First-principles data

Calculations on hexagonal GaN (11-20) on a tetragonal CaGeN2 (001) substrate with r2SCAN+rVV10 yield a work per unit area to separate the interface into two free surfaces of 3.18 J/m2, a closest atomic contact across the interface of 1.89 Å and an interfacial dipole of 1.98 eV.
Calculations on hexagonal Nb3Se4 (10-10) on a cubic LaBi (100) substrate with r2SCAN+rVV10 yield a work per unit area to separate the interface into two free surfaces of 1.14 J/m2, a closest atomic contact across the interface of 3.11 Å and a Φ(film) − Φ(substrate) of -0.33 eV.
With r2SCAN+rVV10, we obtain for rhombohedral KErS2 (10-14) on a monoclinic Ta2O5 (100) substrate a work per unit area to separate the interface into two free surfaces of 0.700 J/m2, a closest atomic contact across the interface of 2.32 Å and an interfacial dipole of -0.828 eV.